Calculated properties

According to r2SCAN, MgRuO4 (P21/c, no. 14) (calculated at 600 K) has a size of cubic forces relative to harmonic forces in per cent for classical thermal motion of 24, a four-phonon share of heat-carrying phonon scattering in per cent of 15 and a percentage of κ_lat carried by phonon coherences of 15.

At the r2SCAN level, Ca2MgAsP (Cmc21, no. 36) (calculated at 300 K) shows a size of cubic forces relative to harmonic forces in per cent for classical thermal motion of 17, a four-phonon share of heat-carrying phonon scattering in per cent of 5 and a percentage of κ_lat carried by phonon coherences of 4.

At the r2SCAN level, BaMgF4 (barium magnesium fluoride) (Cmc21, no. 36) (calculated at 300 K) shows a size of cubic forces relative to harmonic forces in per cent for classical thermal motion of 19, a four-phonon share of heat-carrying phonon scattering in per cent of 16 and a percentage of κ_lat carried by phonon coherences of 27.

At the r2SCAN level, RuIn3 (P42/mnm, no. 136) (calculated at 300 K) shows a size of cubic forces relative to harmonic forces in per cent for classical thermal motion of 16, a four-phonon share of heat-carrying phonon scattering in per cent of 6 and a percentage of κ_lat carried by phonon coherences of 5.

According to r2SCAN+U, GaVF6 (R-3, no. 148) (calculated at 600 K) has a size of cubic forces relative to harmonic forces in per cent for classical thermal motion of 26, a four-phonon share of heat-carrying phonon scattering in per cent of 14 and a percentage of κ_lat carried by phonon coherences of 14.

According to r2SCAN, AgGeTeO6 (C2/c, no. 15) (calculated at 600 K) has a size of cubic forces relative to harmonic forces in per cent for classical thermal motion of 18, a four-phonon share of heat-carrying phonon scattering in per cent of 13 and a percentage of κ_lat carried by phonon coherences of 8.

According to r2SCAN, BiGeSbO6 (P-31c, no. 163) (calculated at 600 K) has a size of cubic forces relative to harmonic forces in per cent for classical thermal motion of 18, a four-phonon share of heat-carrying phonon scattering in per cent of 13 and a percentage of κ_lat carried by phonon coherences of 18.